Simulation summary

Crystal & Symmetry & Method & Result \\
\hline
KIr(SO$_4$)$_2$ & C2/m & hybrid DFT (HSE06) & calculated min. direct gap 3.73 eV; calculated energy gap including spin-orbit interaction 3.71 eV \\
CsRbO & R3m & hybrid DFT (HSE06) & calculated min. direct gap 2.02 eV; crystallographic density D$_x$ 3.77 g/cc; formation energy ΔE$_{cp}$ relative to the most competing phases 8 meV per atom \\